crystal; space group; method; result
ZnCuCaSr; R3m; r²SCAN+rVV10; "Sr 4d projected DOS at the Fermi level (states/eV per Sr atom) 0.78; Ca 3d projected DOS at the Fermi level (states/eV per Ca atom) 0.54; Cu 3d projected DOS at the Fermi level (states/eV per Cu atom) 0.060; Zn 3d projected DOS at the Fermi level (states/eV per Zn atom) 0.006"
SnNiCe; P6_3/mmc; DFT (r2SCAN); "Ce 5d projected DOS at the Fermi level (states/eV per Ce atom) 0.52; Ce 4f projected DOS at the Fermi level (states/eV per Ce atom) 1.39; Ni 3d projected DOS at the Fermi level (states/eV per Ni atom) 0.73; Sn 5s projected DOS at the Fermi level (states/eV per Sn atom) 0.010; Sn 5p projected DOS at the Fermi level (states/eV per Sn atom) 0.61"
SnAu2Sc3; Cmmm; DFT (r2SCAN); "Sc 3d projected DOS at the Fermi level (states/eV per Sc atom) 0.93; Au 5d projected DOS at the Fermi level (states/eV per Au atom) 0.10; Sn 5s projected DOS at the Fermi level (states/eV per Sn atom) 0.030; Sn 5p projected DOS at the Fermi level (states/eV per Sn atom) 0.22"
ScNbGe; P4/nmm; DFT (r2SCAN); "Sc 3d projected DOS at the Fermi level (states/eV per Sc atom) 0.66; Nb 4d projected DOS at the Fermi level (states/eV per Nb atom) 0.53; Ge 4s projected DOS at the Fermi level (states/eV per Ge atom) 0.007; Ge 4p projected DOS at the Fermi level (states/eV per Ge atom) 0.079"
Pd4AgSe; P21/m; DFT (r2SCAN); "Pd 4d projected DOS at the Fermi level (states/eV per Pd atom) 0.70; Ag 4d projected DOS at the Fermi level (states/eV per Ag atom) 0.10; Se 4p projected DOS at the Fermi level (states/eV per Se atom) 0.85"
double perovskite IrLuBa2O6; -; DFT (r2SCAN); "Ba 5d projected DOS at the Fermi level (states/eV per Ba atom) 0.056; Lu 5d projected DOS at the Fermi level (states/eV per Lu atom) 0.093; Lu 4f projected DOS at the Fermi level (states/eV per Lu atom) 0.024; Ir 5d projected DOS at the Fermi level (states/eV per Ir atom) 1.63; O 2p projected DOS at the Fermi level (states/eV per O atom) 0.18"
SnNbTa; I4mm; DFT (r2SCAN); "Ta 5d projected DOS at the Fermi level (states/eV per Ta atom) 0.48; Nb 4d projected DOS at the Fermi level (states/eV per Nb atom) 0.54; Sn 5s projected DOS at the Fermi level (states/eV per Sn atom) 0.013; Sn 5p projected DOS at the Fermi level (states/eV per Sn atom) 0.063"
La4Bi2AsS; Imma; r²SCAN+rVV10; S 3p projected DOS at the Fermi level (states/eV per S atom) 0.041
Zn4Pt3MgLa2; P-4m2; DFT (r2SCAN); "La 5d projected DOS at the Fermi level (states/eV per La atom) 0.93; La 4f projected DOS at the Fermi level (states/eV per La atom) 0.11; Pt 5d projected DOS at the Fermi level (states/eV per Pt atom) 0.20; Zn 3d projected DOS at the Fermi level (states/eV per Zn atom) 0.008"
Al2Ir2Ni2MnTi; P-4m2; DFT (r2SCAN); "Ti 3d projected DOS at the Fermi level (states/eV per Ti atom) 0.56; Mn 3d projected DOS at the Fermi level (states/eV per Mn atom) 0.28; Ni 3d projected DOS at the Fermi level (states/eV per Ni atom) 0.43; Ir 5d projected DOS at the Fermi level (states/eV per Ir atom) 0.27; Al 3p projected DOS at the Fermi level (states/eV per Al atom) 0.26"
TlMg2Li; Fm-3m; DFT (r2SCAN); "Tl 6s projected DOS at the Fermi level (states/eV per Tl atom) 0.049; Tl 6p projected DOS at the Fermi level (states/eV per Tl atom) 0.33"
Pt2RhMn; P4/mmm; DFT (r2SCAN); "Mn 3d projected DOS at the Fermi level (states/eV per Mn atom) 0.28; Rh 4d projected DOS at the Fermi level (states/eV per Rh atom) 1.07; Pt 5d projected DOS at the Fermi level (states/eV per Pt atom) 0.62"